Calculated properties

Q: What does r2SCAN+D4 give for As2Se6Te (space group C2/m, monoclinic)?
A: The modulus of elasticity in shear is 16 GPa and the elastic modulus is 41 GPa.

Task: estimate the MACE-MPA-0 (machine-learned potential) result for intermetallic BaPt2Au4 (space group I4/mmm, tetragonal).
Answer: volume per atom 20.6 Å3/atom

Task: estimate the HSE06 + SOC result for electrons as charge carriers in As2LaP (space group Pm, monoclinic).
Answer: 300 K Seebeck coefficient when doped to 1e+18 carriers per cubic centimeter -5 μV/K, 300 K Seebeck coefficient when doped to 1e+19 carriers per cubic centimeter -123 μV/K and 300 K Seebeck coefficient when doped to 1e+20 carriers per cubic centimeter -42 μV/K

Q: What does r2SCAN + SOC give for electrons as charge carriers in Al2B2O7Sn (space group R32, rhombohedral)?
A: The 300 K Seebeck coefficient when doped to 1e+18 carriers per cubic centimeter is -688 μV/K, the 300 K Seebeck coefficient when doped to 1e+19 carriers per cubic centimeter is -490 μV/K, the 300 K Seebeck coefficient when doped to 1e+20 carriers per cubic centimeter is -294 μV/K and the 300 K Seebeck coefficient when doped to 1e+21 carriers per cubic centimeter is -119 μV/K.

Q: What does LDA give for intermetallic Y3Ir (space group Cmcm, orthorhombic)?
A: The density of states N(E) averaged over approximately EF ± 0.2 eV is 1.210 states/eV per atom.

Q: What does r2SCAN+rVV10 give for C16H14BrCuN2O (space group P-1, triclinic)?
A: The absolute value of eQV_zz/h at the oxygen nucleus is 7.91 MHz, the maximum oxygen nuclear quadrupole resonance (NQR) frequency is 2.33 MHz, the EFG tensor eigenvalue Vzz for Br is 23.4 ×10²¹ V/m², the asymmetry parameter of the electric field gradient at Br is 0.55, the absolute value of eQV_zz/h at the bromine nucleus is 175 MHz and the maximum bromine nuclear quadrupole resonance (NQR) frequency is 91.8 MHz.

Q: What does r2SCAN+rVV10 give for a TmIn3 (111) [Pm-3m]/PtCoO2 (01-12) [R-3m] junction?
A: The interface separation energy is 2.29 J/m2, the minimum distance across the interface d_min is 2.17 Å and the ΔΦ (TmIn3 relative to PtCoO2) is -0.856 eV.

Task: estimate the r2SCAN + SOC result for Sc2Cr2C3 (scandium chromium carbide) (space group C2/m, monoclinic).
Answer: m_orb(Cr) for M ∥ b -0.006 μ_B

Task: estimate the r2SCAN+rVV10 result for a La2Hf2O7 (110) [Fd-3m]/GaP (110) [F-43m] junction.
Answer: interface separation energy 0.906 J/m2, minimum distance across the interface d_min 1.91 Å and interface dipole barrier -1.69 eV

Q: What does r2SCAN give for intermetallic Ca5Mg4Zn (space group P4/mmm, tetragonal)?
A: The avg. Bader vol. (Ca) is 17.8 Å³, the avg. Bader vol. (Mg) is 42.6 Å³ and the avg. Bader vol. (Zn) is 38.9 Å³.

Q: What does r2SCAN+rVV10 with HSE06 band edges give for a vacancy on the As sublattice (V_As) in AsGeSe (space group C2/m, monoclinic)?
A: The (0/+) defect level above the top of the valence band is 0.20 eV, the (0/+) defect level below the bottom of the conduction band is 0.88 eV, the (-/0) defect level above the top of the valence band is 0.33 eV and the (-/0) defect level below the bottom of the conduction band is 0.75 eV.

Q: What does r2SCAN give for MgNiRhSb (magnesium nickel rhodium antimonide) (space group F-43m, cubic)?
A: The abs. cross section per particle volume (small sphere in water, 400–700 nm) is 16 μm²/μm³ and the abs. cross section per particle volume (small sphere in water, 700–1350 nm) is 11 μm²/μm³.